Calculated properties

crystal & symmetry & method & remark & enthalpy of formation [eV/atom] \\
\hline
Ca₃MgO₄ & Cmmm & DFT (LDA) & doubtful: it includes the strain energy of another functional's geometry & -3.26 \\
Ca₃Au₂Sb₂ & C2/m & r²SCAN+rVV10 & - & -0.93 \\
In₄Al₂NSb₂As₃ & Pm & mBEEF & doubtful: it includes the strain energy of another functional's geometry & -0.18 \\
Ca₂Ge₃O₈ & C2/m & WC & doubtful: it includes the strain energy of another functional's geometry & -2.32 \\